With r²SCAN shifted to the HSE06 gap, we obtain for scheelite-type yttrium orthovanadate (I41/a, No. 88) a zero-frequency electronic refractive index of 2.16, an ε∞ of 4.65, a real refractive index (589 nm) of 2.22, a birefringence Δn at long wavelengths of 0.113, a Δn at 589 nm of 0.126 and an Abbe no. of 25. Experimentally, YVO4 (I41/amd) has a size of the birefringence of 0.2268 (single crystal, at 589 nm, positive uniaxial). Experimentally, YVO4 (zircon type, I41/amd) has a refractive index of 1.98 (at 589 nm, synthetic).